Compound, Space group, Theory, Mean free path of electrons at 300 K [nm]
PdIrLi2, "P-6m2, No. 187", "phonons alone in PBEsol, at 300 K", 15.4
ZnAu3Ba2, "P-6m2, No. 187", "phonons alone in PBEsol, at 300 K", 4.6
Re3N, "P-6m2, No. 187", "phonons alone in PBEsol, at 300 K", 6.8
AuNbTi, "P4/nmm, No. 129", "phonons alone in PBEsol, at 300 K", 4.0
Pd2NaSi2, "I4/mmm, No. 139", "phonons alone in PBEsol, at 300 K", 8.9
InHgTi4C2, "P-6m2, No. 187", "phonons alone in PBEsol, at 300 K", 10.5
NiPtZn2, P4/mmm, "phonons alone in PBEsol, at 300 K", 28.0
Pd5La, "P6/mmm, No. 191", "phonons alone in PBEsol, at 300 K", 4.1
VSiAs, "P4/nmm, No. 129", "phonons alone in PBEsol, at 300 K", 17.0
NiCaGeH, "P4/nmm, No. 129", "phonons alone in PBEsol, at 300 K", 7.5
PtThP, "P-6m2, No. 187", "phonons alone in PBEsol, at 300 K", 2.3
CrB-type SrSi, Cmcm, "phonons alone in PBEsol, at 300 K", 9.3